Calculated properties

Hf2CuNi5 (Pmm2, orthorhombic) by DFT (r2SCAN) → cell volume V 103.0 Å³, number of formula units Z 1
H2MgHgO2F2 (Pm, monoclinic) by DFT-LDA → cell volume V 79.80 Å³, number of formula units Z 1
HgCd3Se4 (I-42m, tetragonal) by r²SCAN+rVV10 → cell volume V (16 atoms) 456.6 Å³, volume per atom 28.54 Å³
Ba2Mn3ZnAs4 (C222, orthorhombic) by DFT (r2SCAN) → cell volume V 467.6 Å³, number of atoms in the cell 20, volume per atom 23.38 Å³